Computed values

compound	symmetry	case	theory	remark	result
OZn	-	Co at the Zn position	hybrid DFT (HSE06)	-	ZPL (e⁻ capture at q = +1) 1.54 eV; Franck–Condon relaxation energy on electron trapping by the +1 charge state 0.93 eV; mean energy of the phonons coupled to electron capture by a center of charge +1 74 meV; Huang–Rhys factor S (lower bound, electron capture, q = +1) 12.5; classical energy barrier to non-radiative electron capture by the defect in charge state +1 0.10 eV
AlPt2SbZr2	I-42d, no. 122	hole transport	r²SCAN + spin-orbit coupling	The undoped crystal's own electrons and holes change the coefficient by 10 μV/K or more up to 10¹⁸ per cm³ at 900 K, and the second set's often at heavier doping and lower temperature too. Those values hang on the gap, and on giving electrons and holes the same relaxation time. HSE06 gives these bands a gap of 1.33 eV	Seebeck coefficient α for a doping density of 1e+18/cm³ at 900 K 380 μV/K; Seebeck coefficient α for a doping density of 1e+19/cm³ at 900 K 551 μV/K; Seebeck coefficient α for a doping density of 1e+20/cm³ at 900 K 360 μV/K; Seebeck coefficient α for a doping density of 1e+21/cm³ at 900 K 170 μV/K
Mg4TiRh5	P4/mmm	-	DFT (r2SCAN)	-	hyperbolic bandwidth 0.00 eV; mean interband ε″ (800–2500 nm) 32
Mn2Ni6O18PbTe3	P63/m, no. 176	-	r²SCAN+U	-	ΔE_hull 0.0 meV/atom; mass per unit volume 6.72 g cm⁻³; formation energy with SOC -1.397 eV per atom
S6ScTl3Tm2	C2/m, no. 12	-	DFT (r2SCAN)	-	density of states effective mass for electrons 1.5 m_0; conduction band effective density of states Nc at 300 K 4.8e+19 cm^-3; ΔE to next CB 0.30 eV; effective mass of holes 0.37 m_0; hole DOS effective mass 0.45 m_0; effective density of states for holes at T = 300 K 7.6e+18 cm^-3
CdCu4S8Sn2Zn	P-42m, no. 111	self-trapped hole (STH)	DFT (r2SCAN)	no self-trapped carrier was found	polaron stabilization energy 0.00 eV
K4BeAs2	R-3m	-	DFT (r2SCAN)	-	formation enthalpy -0.56 eV per atom
O4Sn3	P21/c, no. 14	-	hybrid DFT (HSE06)	-	optical dielectric constant 5.37; index of refraction (n) 2.32; birefringence magnitude 0.133; normal-incidence reflectance below the band gap 0.158; electronic contribution to the polarizability 16.0 Å³ per formula unit
Mn3Fe5	Pmm2	-	MEAM (force field)	-	G_Hill 40.79 GPa; aggregate Young's modulus Y (VRH) 112.7 GPa; polycrystalline Poisson's ratio ν (Hill average) 0.381; longitudinal wave velocity of the polycrystalline aggregate 5.258 km s⁻¹; isotropic aggregate VS 2.303 km s⁻¹; θD from the mean sound velocity 338.3 K
Ca2NiPdZn	Imm2, no. 44	(001) biaxial strain, ε∥ = +3%, ε⊥ = 0	PET-OMat-S (machine-learned potential)	without LO-TO splitting	maximum zone-center phonon frequency (no LO-TO splitting) 185 cm⁻¹
CoPTi2	P21/m, no. 11	-	DFT (r2SCAN)	-	mean atoms-in-molecules (AIM) charge on Ti 1.39 e; mean atoms-in-molecules (AIM) charge on Co -1.25 e; mean atoms-in-molecules (AIM) charge on P -1.54 e
rhombohedral IrF3(0001) deposited on rhombohedral Ba3As2O8(0001)	-	-	r²SCAN+rVV10	-	minimum atom–atom distance between film and substrate 1.97 Å; interfacial dipole shift 3.94 eV
Ni2O8P2Sr	P-1, no. 2	(01-1) surface plane, terminated by O over O and O	r²SCAN+U	-	O surface-atom displacement along the outward normal, referenced to the slab center -0.10 Å
interface between ZrB2 and 3C-SiC(001)	-	-	r²SCAN with HSE06 band edges	this method failed its lab check	φBn 0.52 eV; φBp 1.70 eV
Sc2FeZn3	R-3m	-	DFT (r2SCAN)	-	magnetization 0.23 T; spin polarization P at the Fermi energy -12 %
Ge2Hf2Nb	P4/mbm, no. 127	-	DFT (r2SCAN)	-	unscreened free-carrier plasma energy ħω_p 3.55 eV; smallest principal Drude plasma energy ħω_p 3.35 eV; position of the lowest plasmon resonance 18.78 eV; percentage of solar radiation absorbed by an opaque slab 48 %; visible light transmission (VLT) through a 10 nm film 29 %; hyperbolic bandwidth 0.00 eV